* o-hafnia (Pca2_1), O-H pair (O_i–H_i): PBE0 pairing energy ((H_i–O_i)[+] from H_i[+] + O_i[0], energy cost of separating the pair) 0.07 eV, pairing energy ((H_i–O_i)[−] from H_i[+] + O_i[2−], energy cost of separating the pair) 0.85 eV, pairing energy ((H_i–O_i)[3−] from H_i[−] + O_i[2−], energy cost of separating the pair) 0.40 eV